compound  space group  functional  result
Pb3ZnTa2O9  Cm  r2SCAN  conventional cell volume (30 atoms) 412.8 Å³
AlGaNAs  P-6m2, hexagonal  vdW-DF-cx  unit cell volume 81.46 Å³; number of atoms in the cell 4; volume per atom 20.36 Å³